Calculated properties

Calculations on orthorhombic BeSiN2 (Pna21) with r2SCAN yield a volume of the unit cell (Z = 4) of 133.4 Å³ and a volume per atom of 8.335 Å³.
Calculations on Sc$_4$SeTe$_5$ (No. 166) with optB88-vdW yield a volume of the unit cell (hexagonal axes) of 875.7 Å³ and a number of atoms in the cell of 30.
With rVV10, we obtain for Sr$_3$As$_2$O$_4$Te$_2$ (No. 166) a volume of the unit cell (hexagonal axes) of 668.7 Å³ and a number of atoms in the cell of 33.
Calculations on AlAcSnBr8 (I-4) with optB86b-vdW yield a volume of the unit cell of 723.6 Å³ and a number of formula units Z of 2.
Calculations on Mg$_2$STe (No. 160) with PET-OMat-S (machine-learned potential) yield a volume of the unit cell (hexagonal axes) of 340.7 Å³ and a number of formula units Z of 3.
Calculations on ScInO$_3$ (No. 156) with LDA yield a volume of the unit cell (5 atoms) of 56.72 Å³.
With PBE, we obtain for Na$_2$PNbS$_6$ (No. 146) a volume of the unit cell (hexagonal axes, Z = 3) of 779.1 Å³ and a volume per atom of 25.97 Å³.
Calculations on InBNSb (No. 156) with LDA yield a volume of the unit cell of 128.5 Å³ and a number of atoms in the cell of 8.
Calculations on C$_5$H$_5$ClN$_2$ (No. 14) with r2SCAN+rVV10 yield a volume of the unit cell of 553.8 Å³ and a number of formula units Z of 4.
Calculations on Sn$_2$VScLi$_2$ (No. 164) with r2SCAN yield a volume of the unit cell (Z = 1) of 111.5 Å³.
With PBEsol, we obtain for ZnSrGeS$_4$ (No. 82) a volume of the unit cell of 324.1 Å³ and a number of formula units Z of 2.
With PET-OMAD-S (machine-learned potential), we obtain for TiZrSiGe (No. 47) a volume of the unit cell of 65.85 Å³, a number of formula units Z of 1 and a volume per atom of 16.46 Å³.
With r2SCAN, we obtain for BiY$_2$O$_2$ (No. 164) a volume of the unit cell (5 atoms) of 97.55 Å³.
With r2SCAN+rVV10, we obtain for CsBiSe2 (R3m) a volume of the unit cell (hexagonal axes, 12 atoms) of 402.5 Å³.
With SCAN+rVV10, we obtain for Al$_4$S$_2$TeSe$_3$ (No. 1) a volume of the unit cell (10 atoms) of 251.1 Å³.
Calculations on Nb2GaC MAX phase (P63/mmc) with PET-MAD-S 1.6 (machine-learned potential) yield a volume of the unit cell (Z = 2) of 115.8 Å³.